When ZnGaON [Pmc21] is calculated with DFT (r2SCAN), the elastic constant (C44) is 62.2 GPa, the elastic constant (C55) is 62.8 GPa and the elastic constant (C66) is 68.0 GPa.